Simulation summary

Task: estimate the r²SCAN with HSE06 band edges result for a Sb_Ge center in Cu₂CdGeSe₂S₂ in Fmm2 (in the growth that favours it most).
Answer: defect formation energy of the +1 charge state for EF at the valence band edge 0.58 eV, defect formation energy of the 0 charge state for EF at the valence band edge 1.40 eV and defect formation energy of the -1 charge state for EF at the valence band edge 2.58 eV

Q: What does r²SCAN+rVV10 with HSE06 band edges give for Li on Sr's site in SrAl2Se4 in Cccm (in the growth that favours it most) (remark: further charges may be stable)?
A: The defect formation energy of the 0 charge state for EF at the valence band edge is 1.45 eV and the defect formation energy of the -1 charge state for EF at the valence band edge is 2.06 eV.

Q: What does r²SCAN with HSE06 band edges give for a Hᵢ center in zinc zirconium niobium oxide ZnZrNb₂O₈ in P2 (in the growth that favours it most)?
A: The defect formation energy of the +1 charge state for EF at the valence band edge is -2.54 eV, the defect formation energy of the 0 charge state for EF at the valence band edge is 1.64 eV and the defect formation energy of the -1 charge state for EF at the valence band edge is 6.00 eV.

Q: What does r²SCAN with HSE06 band edges give for interstitial O in ErPO4 in I41/amd (in the growth that favours it most)?
A: The defect formation energy of the +1 charge state for EF at the valence band edge is 2.56 eV, the defect formation energy of the 0 charge state for EF at the valence band edge is 3.63 eV, the defect formation energy of the -1 charge state for EF at the valence band edge is 7.36 eV and the defect formation energy of the -2 charge state for EF at the valence band edge is 11.77 eV.

Task: estimate the r²SCAN+rVV10 with HSE06 band edges result for a Ge_As center in arsenic triselenide (As₂Se₃) in C2/m (site 4i at 0.3 0 0.86, in the growth that favours it most).
Answer: defect formation energy of the +1 charge state for EF at the valence band edge 0.15 eV, defect formation energy of the 0 charge state for EF at the valence band edge 0.57 eV and defect formation energy of the -1 charge state for EF at the valence band edge 1.06 eV

Task: estimate the r²SCAN with HSE06 band edges result for an As_Si center in larnite (dicalcium silicate) (in the growth that favours it most).
Answer: defect formation energy of the +1 charge state for EF at the valence band edge -2.50 eV, defect formation energy of the 0 charge state for EF at the valence band edge 1.79 eV and defect formation energy of the -1 charge state for EF at the valence band edge 5.15 eV

Q: What does r²SCAN with HSE06 band edges give for an O_P center in calcium aluminum phosphide Ca₃AlP₃ in Pnma (site 4c at 0.1 0.25 0.88, in the growth that favours it most)?
A: The defect formation energy of the +1 charge state for EF at the valence band edge is -0.26 eV, the defect formation energy of the 0 charge state for EF at the valence band edge is 1.28 eV and the defect formation energy of the -1 charge state for EF at the valence band edge is 3.05 eV.

Task: estimate the r²SCAN+rVV10 with HSE06 band edges result for a Ti_V center in vanadium pentoxide (V₂O₅) in C2/m (in equilibrium with the phases into which the crystal would decompose).
Answer: defect formation energy of the +2 charge state for EF at the valence band edge -0.71 eV, defect formation energy of the 0 charge state for EF at the valence band edge 2.11 eV and defect formation energy of the -1 charge state for EF at the valence band edge 3.32 eV

Task: estimate the r²SCAN with HSE06 band edges result for a Ti_Mg center in LiNbO3-type magnesium titanate in R3c (in the growth that favours it most).
Answer: defect formation energy of the +2 charge state for EF at the valence band edge -7.56 eV, defect formation energy of the +1 charge state for EF at the valence band edge -3.73 eV, defect formation energy of the 0 charge state for EF at the valence band edge 0.50 eV and defect formation energy of the -1 charge state for EF at the valence band edge 4.92 eV

Q: What does r²SCAN with HSE06 band edges give for N on O's site in tetragonal LaVO4 in I41/amd (in the growth that favours it most)?
A: The defect formation energy of the +1 charge state for EF at the valence band edge is 1.54 eV, the defect formation energy of the 0 charge state for EF at the valence band edge is 2.87 eV and the defect formation energy of the -1 charge state for EF at the valence band edge is 5.17 eV.

Q: What does r²SCAN+rVV10 with HSE06 band edges give for a Hᵢ center in Ba₂Ge₂Te₅ in Pna2₁ (in the growth that favours it most)?
A: The defect formation energy of the +1 charge state for EF at the valence band edge is 0.61 eV and the defect formation energy of the -1 charge state for EF at the valence band edge is 2.75 eV.

Q: What does r²SCAN with HSE06 band edges give for a Cl_O center in calcium niobium oxide CaNb₂O₄ in Pbcm (site 4d at 0.49 0.64 0.25, in the growth that favours it most) (remark: further charges may be stable)?
A: The defect formation energy of the 0 charge state for EF at the valence band edge is 2.69 eV and the defect formation energy of the -1 charge state for EF at the valence band edge is 3.74 eV.